Computed values

Calculations on CsCuTiN2 (space group P-4m2, no. 115) with DFT (PBEsol) yield a volume of the conventional unit cell of 86.59 Å³ and a number of formula units Z of 1. With r2SCAN meta-GGA, we obtain for Rb2Mg(SeO3)2 (space group R-3m, no. 166) a volume of the conventional unit cell (hexagonal axes, 33 atoms) of 523.7 Å³.